[r2SCAN] Mn2 N3 Re1 [P6_3/mmc, #194]: site magnetic moment (max.) = 3.34 Bohr magnetons, net magnetization = 0.00 T, unsigned degree of spin polarisation at EF = 0.0 %, FM stabilisation energy against the most favourable competing order = -493.7 meV per magnetic atom
[r²SCAN+rVV10] Lu2 Sn1 Te4 [P4_122, #91]: density ρ = 6.98 g cm⁻³, ΔE vs. competing phases = 40 meV atom⁻¹, cohesive energy = 4.38 eV per atom
[r2SCAN] Ca1 Ge2 Ni1 Zn1 [I-4m2, #119]: density ρ = 5.93 g cm⁻³, ΔE vs. competing phases = 18 meV atom⁻¹, cohesive energy = 3.65 eV per atom, D(EF) = 0.40 per eV per atom
[PBE+D3(BJ)] O1 Zn1 [F-43m, #216], +1.2% [110] uniaxial strain: computed band gap = 0.61 eV [lab value: unstrained O1 Zn1 (zinc blende, F-43m): band gap = 3.27 eV]